## PtSeO3 (C2/m, monoclinic)
the study of doping limits (r2SCAN+rVV10, against HSE06's band edges) results
p-type doping limit above the valence-band top: -0.24 eV
n-type doping limit below the conduction-band bottom: 1.50 eV

## Al2MgO4 spinel (Fd-3m, cubic)
the study of doping limits (r2SCAN, against HSE06's band edges) results
p-type doping limit above the valence-band top: 2.44 eV

## SrHgS2 (R-3m)
the study of doping limits (r2SCAN, against HSE06's band edges) results
p-type doping limit above the valence-band top: 0.20 eV
n-type doping limit below the conduction-band bottom: 0.27 eV
lower doping limit: 0.20 eV

## In2SrAs2 (P63/mmc, hexagonal)
the study of doping limits (r2SCAN+rVV10, against HSE06's band edges) results
p-type doping limit above the valence-band top: -1.14 eV
n-type doping limit below the conduction-band bottom: -0.54 eV